Calculated properties

r²SCAN predicts that a Ba–Sn defect pair (Ba_Hf–Sn_Hf) in monoclinic hafnium oxide (P21/c, #14) (remark: some electrons of Ba_Hf–Sn_Hf(-4) may be the host's own; the host may rearrange around Ba_Hf–Sn_Hf(-4)) has an E_bind (Ba_Hf^-2 + Sn_Hf^-2 → (Ba_Hf–Sn_Hf)^-4, energy cost of separating the pair) of -0.44 eV.